{"formula": "orthorhombic BeSnN₂", "sg": "No. 33", "xc": "r²SCAN", "Bader partial charge averaged over Be sites [e]": 1.73, "Bader partial charge averaged over Sn sites [e]": 1.99, "Bader partial charge averaged over N sites [e]": -1.86}
{"formula": "trigonal Bi₂In₄S₉", "sg": "No. 165", "case": "erbium replacing bismuth (Er_Bi), in the growth regime where the defect forms most readily", "xc": "r²SCAN with HSE06 band edges", "defect formation energy E^f for a mid-gap Fermi level [eV]": 0.05}
{"formula": "D024 HfPt₃", "xc": "r²SCAN", "interband contribution to ε2 at 0.5 eV": 12, "interband contribution to ε2 at 0.75 eV": 18, "interband contribution to ε2 at 1 eV": 22, "interband contribution to ε2 at 1.25 eV": 24, "interband contribution to ε2 at 1.5 eV": 29, "interband contribution to ε2 at 2 eV": 30}
{"formula": "Pm-3m RbHgF3(110) on R-3m CdCN2(01-12)", "xc": "r²SCAN+rVV10", "work of separation per unit area [J/m^2]": 0.856, "shortest interatomic distance across the interface [Å]": 2.17, "interface dipole (ID) [eV]": 0.409}
{"formula": "orthorhombic CsErZnSe₃", "sg": "No. 63", "case": "missing selenium atom (v_Se), 8f site at (0, 0.38, 0.56)", "xc": "r²SCAN+rVV10 with HSE06 band edges", "remark": "further charges may be stable", "emission FWHM at room temperature for electron capture in charge state +1 [eV]": 0.48}
{"formula": "rhombohedral AuScO₂", "sg": "No. 166", "xc": "r²SCAN+D3(BJ)", "remark": "without LO-TO splitting", "highest phonon wavenumber at q = 0 (without LO–TO splitting) [cm-1]": 676}
{"formula": "orthorhombic LaSn₂", "sg": "No. 65", "xc": "r²SCAN", "average atomic basin volume of lanthanum from Bader analysis [Å3]": 24.1, "average atomic basin volume of tin from Bader analysis [Å3]": 32.5}
{"formula": "amorphous HfO2", "case": "Si on O's site, mean over sites", "xc": "HSE", "remark": "this method missed its lab check; a learned potential made the glass", "vertical charge transition level above the VBM, charge -2 to -1 [eV]": 3.13, "vertical trap depth below the conduction band edge for q = -2 → -1 [eV]": 2.52}